Calculated properties

HSE06, as a correction to r²SCAN+rVV10 predicts that a (01-11) slab of Hf2CN4 (P-3m1, #164) has a surface ionization energy I from DFT-HSE06 of 6.19 eV and a surface HSE06 electron affinity of 2.62 eV.